Computed values

| compound | symmetry | method | result |
|---|---|---|---|
| SrTiVO₅ | C2/c | r²SCAN+U | b-axis hole effective mass 1.8 m0; hole eff. mass (16° from [101]) 2.3 m0; hole eff. mass (12° from [101̄]) 6.2 m0 |
| CsRb₂TlCl₄ | P2/m | r²SCAN+rVV10 | hole effective mass along [001] 3.5 m0; b-axis hole effective mass 5.9 m0; effective hole mass mh along the reciprocal axis a* 8.1 m0 |